Simulation summary

formula & symmetry & method & bare plasma frequency ω$_{pl}$ [eV] & root mean square (RMS) electron velocity on the Fermi surface [×10⁵ m/s] & interconnect figure of merit ρλ [×10⁻¹⁶ Ω m²] & lowest Drude plasma frequency [eV] & ω$_p$,max [eV] & resistivity–mean free path product along the best axis [×10⁻¹⁶ Ω m²] \\
\hline
Hf$_2$ZrIn$_3$ & Cmmm & r²SCAN & 4.87 & 5.97 & 12.8 & 4.26 & 5.27 & 11.1 \\